Calculated properties

La6CoRhIr2 (R3)
functional: DFT-r2SCAN
E above hull: 87 meV atom⁻¹
E_coh: 5.31 eV atom⁻¹
density of states at the Fermi level: 0.48 per eV per atom
band-structure Sommerfeld coefficient γ_band: 11.4 mJ/(mol K²)
volumetric mass density: 7.89 g/cm3
SOC-corrected formation energy: -0.489 eV atom⁻¹

ordered Hf0.2Zr0.8N (I4/m, no. 87)
functional: DFT-r2SCAN
E above hull: 30 meV atom⁻¹
E_coh: 7.24 eV atom⁻¹
density of states at the Fermi level: 0.32 per eV per atom
band-structure Sommerfeld coefficient γ_band: 1.50 mJ/(mol K²)
volumetric mass density: 8.51 g/cm3
SOC-corrected formation energy: -1.928 eV atom⁻¹

AuInSn2 (Cmcm, no. 63)
functional: DFT-r2SCAN
E above hull: 108 meV atom⁻¹
E_coh: 3.13 eV atom⁻¹
density of states at the Fermi level: 0.40 per eV per atom
band-structure Sommerfeld coefficient γ_band: 3.80 mJ/(mol K²)
volumetric mass density: 9.01 g/cm3
SOC-corrected formation energy: -0.052 eV atom⁻¹

Pt3Zn5 (Cmmm, no. 65)
functional: DFT-r2SCAN
E above hull: 29 meV atom⁻¹
E_coh: 3.57 eV atom⁻¹
density of states at the Fermi level: 0.22 per eV per atom
band-structure Sommerfeld coefficient γ_band: 4.08 mJ/(mol K²)
volumetric mass density: 13.39 g/cm3
SOC-corrected formation energy: -0.493 eV atom⁻¹